- Ti2Fe2IrPtAl2 (P-4m2): r2SCAN meta-GGA maximum spin moment within an atomic sphere 1.69 μB
- Mn3Ni3As2P (P-62m): r2SCAN meta-GGA maximum spin moment within an atomic sphere 3.65 μB
- Zr8CoNi2 (I4/mmm): r2SCAN meta-GGA maximum spin moment within an atomic sphere 1.10 μB
- NiIr3 (Pmmm): r2SCAN meta-GGA maximum spin moment within an atomic sphere 0.42 μB